IrLaCa₂O₆ (P2₁/c, monoclinic) / DFT-r2SCAN / atomic volume 13.7 Å^3/atom
Sc2MgHf2 (R-3m) / DFT-r2SCAN / absolute local spin moment on Sc including SOC 0.32 μ_B
HgBaKSb (F4̄3m, cubic) / DFT-PBEsol / bulk modulus 26 GPa
KCO₂N₆ (P1̄, triclinic) / r2SCAN shifted to the HSE06 gap / long-wavelength limit of the optical refractive index n∞ 1.74 / high-frequency dielectric constant ε∞ 3.03 / refractive index n (λ = 589 nm) 1.78 / birefringence in the long-wavelength limit 0.319 / birefringence Δn at 589 nm 0.347 / Abbe number Vd 25
Pd₃Ti₂ (Cmcm, orthorhombic) / DFT-r2SCAN / Ti 3d projected DOS at the Fermi level (states/eV per Ti atom) 1.06 / Pd 4d projected DOS at the Fermi level (states/eV per Pd atom) 0.17
Fe₅B₆(001) surface (Cmmm, orthorhombic), a half layer of Fe₂B₄ termination above Fe₃B₂ / DFT-r2SCAN / vacuum work function 4.77 eV
BaGe₂O₅ (Cmce, orthorhombic) / DFT-r2SCAN / hole effective mass along a 0.98 m_e / mh* (∥ b) 8.9 m_e / effective mass of holes in the c direction 28 m_e
Al₂Ag₂STeSe₂ (C2, monoclinic) / DFT-HSE06 / calculated band gap 2.32 eV
InCd₂AgS₄ (I4̄2m, tetragonal), hole carriers / PBEsol on HSE06 bands+SOC / drift mobility μa along a at T = 300 K 33 cm² V⁻¹ s⁻¹ / 300 K charge-carrier drift mobility parallel to the c-axis 53 cm² V⁻¹ s⁻¹
RuSi₂ (Cmce, orthorhombic) / HSE06+SOC / undoped conductivity σ divided by scattering time τ at 600 K 6.2e-05 ×10¹⁸ per Ω m s / undoped conductivity σ divided by scattering time τ at 900 K 0.0054 ×10¹⁸ per Ω m s
Na4GeO4 (P-1) / DFT-r2SCAN / 45 component of the elastic stiffness tensor in Voigt notation 2.4 GPa / 46 component of the elastic stiffness tensor in Voigt notation 0.2 GPa / 56 component of the elastic stiffness tensor in Voigt notation 0.9 GPa
DyNdS₃ (Pnma, orthorhombic) / r2SCAN shifted to the HSE06 gap (remark: 4f levels left out) / calculated optical absorption onset relative to Eg 0.53 eV / direct absorption edge (α = 10 μm⁻¹) 3.03 eV / direct optical absorption coefficient α at λ = 589 nm 0.95 per μm / maximum theoretical PV efficiency for a 0.5-micrometer-thick absorber (direct absorption only) 13.2 %
Ir₃RuCo (C2/m, monoclinic) / DFT-r2SCAN / Co 3d projected DOS at the Fermi level (states/eV per Co atom) 0.94 / Ru 4d projected DOS at the Fermi level (states/eV per Ru atom) 0.95 / Ir 5d projected DOS at the Fermi level (states/eV per Ir atom) 0.73
In₂MnCl₄ (Pbam, orthorhombic) / r2SCAN+U+rVV10 / me* along c 0.20 m_e / effective electron mass in the a direction 1.1 m_e / electron effective mass along [010] 2.2 m_e
Ni₄CoSc₅ (P4/mmm, tetragonal) / DFT-r2SCAN / d ln M/d ln V 2.96 / bulk modulus (K) 111 GPa
Fm-3m Co2FeAl(100) on Pnma SrSnO3(010) / r2SCAN+rVV10 / minimum distance across the interface d_min 1.91 angstrom / interface dipole 0.15 eV
chalcopyrite TlAgSe₂ (I4̄2d, tetragonal) / DFT-r2SCAN / min. optical phonon freq. at Γ (imag. as negative) 24.01 cm^-1 / mean phonon thermal conductivity κph at a temperature of 300 K 1.167 W m⁻¹ K⁻¹ / κL perpendicular to c at 300 K 1.178 W m⁻¹ K⁻¹ / lattice thermal conductivity κL along c at 300 K 1.144 W m⁻¹ K⁻¹ / mean phonon thermal conductivity κph at 300 K, excluding phonon-isotope scattering 1.169 W m⁻¹ K⁻¹
ZrRb₂Br₄F₂ (C2/m, monoclinic) / DFT-HSE06 / calculated band gap 3.92 eV
Ga₄HgSb₄Te (R3m, rhombohedral), V_Sb defect, 3a site, fractional coordinates 0, 0, 0.05, growth limit where the defect forms most readily / r2SCAN+rVV10 with HSE06 band edges (remark: further charges may be stable) / energy of defect formation with the Fermi level at the gap centre 1.56 eV
HgMnF6 (C2/m) / DFT (LDA) / calculated band gap 1.32 eV
DyNdH₂I₄ (P6̄m2, hexagonal) / r2SCAN+rVV10 / ΔE(VB1–VB2) 0.29 eV
HfZrO4 (Pc), O vacancy, an ordered alloy / PBE0 / (2+/+) level relative to the valence band maximum 4.12 eV / (+/0) level relative to the valence band maximum 4.24 eV / acceptor ionization energy (0/-) 5.50 eV / (-/2-) level relative to the valence band maximum 5.67 eV
4H-SiC (P6₃mc, hexagonal), O_C–O_C pair / DFT-HSE06 (remark: O_C–O_C(+4) may not be converged) / pair binding energy (positive if bound) for O_C²⁺ + O_C²⁺ ⇌ (O_C–O_C)⁴⁺ -1.59 eV
CuAgIrY₃Mg₃ (P3, trigonal), neutral Ir_Mg defect, simulation box of 27 atoms / rev-vdW-DF2 / electronic density of states near the Fermi level (within about 0.4 eV) 0.702 states/eV per atom
CoSBr (C2/m, monoclinic) / rev-vdW-DF2 / atomic volume 19.1 Å^3/atom
Cs2PBr5 (I4mm) / DFT-HSE06 / calculated direct gap Eg^dir 3.41 eV
WMoS3Se, sheet, -1% uniaxial strain in its plane, at right angles to a shortest lattice vector / DFT-HSE06 (remark: doubtful) / ionisation energy 6.26 eV
Al₂Ag₂Mg (C2/m, monoclinic) / DFT-r2SCAN / 11 component of the elastic stiffness tensor in Voigt notation 164 GPa / 12 component of the elastic stiffness tensor in Voigt notation 70.3 GPa / 13 component of the elastic stiffness tensor in Voigt notation 43.7 GPa / 22 component of the elastic stiffness tensor in Voigt notation 137 GPa / 23 component of the elastic stiffness tensor in Voigt notation 69.1 GPa / 33 component of the elastic stiffness tensor in Voigt notation 105 GPa
AlScMnS₄ (Imma, orthorhombic) / DFT-r2SCAN / atomic volume 19.9 Å^3/atom
Fm-3m YSe(100) on I-42d CuPN2(101) / r2SCAN+rVV10 (remark: this method failed a lab check: work of separation) / ideal work of separation 2.43 J/m2
NaCl-type CsH, hole carriers / r2SCAN+SOC / Seebeck coefficient S at T = 900 K and doping concentration 1e+18 cm⁻³ 729 μV/K / Seebeck coefficient S at T = 900 K and doping concentration 1e+19 cm⁻³ 531 μV/K / Seebeck coefficient S at T = 900 K and doping concentration 1e+20 cm⁻³ 335 μV/K / Seebeck coefficient S at T = 900 K and doping concentration 1e+21 cm⁻³ 158 μV/K
V₃CrCa₄O₁₂ (I4₁/a, tetragonal) / r2SCAN+U / largest site-resolved magnetic moment 2.54 μ_B / net magnetization 0.23 T / magnitude of the spin polarization at the Fermi level 100 % / min(E_non-FM) − EFM 10 meV per magnetic atom